Crystal; Symmetry; Functional; Result
monoclinic CeSr2Tl3Se6; C2/m, monoclinic; r2SCAN+rVV10; "ΔE_hull 66 meV atom⁻¹; cohesive energy E_c 4.01 eV atom⁻¹; DOS at E_F 0.58 per eV per atom; band-structure Sommerfeld coefficient γ_band 16.3 mJ/(mol K²); D_calc 6.41 g/cm³; formation energy with SOC -1.356 eV atom⁻¹"
Zr36Ni11BiN12; Pmm2; r2SCAN, quasi-harmonic to first order, at constant pressure, with the electrons' part, if any; r2SCAN isobaric heat capacity at room temperature 1374 J/(mol K)
cubic BiAuCaSr; F-43m, cubic; PBEsol; "frequency of the lowest Γ-point optical mode (negative values denote imaginary frequencies) 38.04 1/cm; mean linear expansion coefficient α at room temperature 22.84 10⁻⁶/K; Grüneisen parameter at room temperature 2.086; isobaric heat capacity at room temperature 102.12 J/(mol K); S_298.15 205.12 J/(mol K)"
Ba2ZrTaO6; Fm-3m; r2SCAN; "ΔE_hull 15 meV atom⁻¹; cohesive energy E_c 6.85 eV atom⁻¹; DOS at E_F 0.20 per eV per atom; band-structure Sommerfeld coefficient γ_band 4.8 mJ/(mol K²); D_calc 7.47 g/cm³; formation energy with SOC -3.373 eV atom⁻¹"
cubic Co4Si3Ge5; P-43m, cubic; PBEsol; "mean linear expansion coefficient α at room temperature 11.37 10⁻⁶/K; Grüneisen parameter at room temperature 1.840; isobaric heat capacity at room temperature 281.4 J/(mol K); S_298.15 334.1 J/(mol K)"
tetragonal TaLa4N5; I4, tetragonal; r2SCAN; "ΔE_hull 29 meV atom⁻¹; cohesive energy E_c 6.26 eV atom⁻¹; DOS at E_F 0.32 per eV per atom; band-structure Sommerfeld coefficient γ_band 7.5 mJ/(mol K²); D_calc 7.96 g/cm³; formation energy with SOC -1.494 eV atom⁻¹"
tetragonal Sn3Zn5Sr2; P4mm, tetragonal; r2SCAN; "ΔE_hull 41 meV atom⁻¹; cohesive energy E_c 2.44 eV atom⁻¹; DOS at E_F 0.25 per eV per atom; band-structure Sommerfeld coefficient γ_band 5.9 mJ/(mol K²); D_calc 6.13 g/cm³; formation energy with SOC -0.368 eV atom⁻¹"
ReFe; Pmma; PBEsol+DMFT; Sommerfeld parameter γ 5.984 mJ/(mol K²)
monoclinic Sn2BiTl3Te6; C2/m, monoclinic; r2SCAN+rVV10; "ΔE_hull 22 meV atom⁻¹; cohesive energy E_c 2.93 eV atom⁻¹; DOS at E_F 0.51 per eV per atom; band-structure Sommerfeld coefficient γ_band 14.3 mJ/(mol K²); D_calc 7.65 g/cm³; formation energy with SOC -0.257 eV atom⁻¹"
orthorhombic copper silver sulfide (AgCuS); Pnma, orthorhombic; r2SCAN; "S_vib at 50 K 27.6 J/(mol K); S_vib at 100 K 57.0 J/(mol K); S_vib at 200 K 98.1 J/(mol K); S_vib at 298 K 125.4 J/(mol K); S_vib at 600 K 176.1 J/(mol K); S_vib at 1000 K 213.9 J/(mol K)"
orthorhombic V3TiN2; Imma, orthorhombic; PBEsol+DMFT; Sommerfeld parameter γ 18.144 mJ/(mol K²)
tetragonal RhMnSrP2; I-4m2, tetragonal; r2SCAN; "ΔE_hull 74 meV atom⁻¹; cohesive energy E_c 4.42 eV atom⁻¹; DOS at E_F 0.39 per eV per atom; band-structure Sommerfeld coefficient γ_band 4.60 mJ/(mol K²); D_calc 5.52 g/cm³"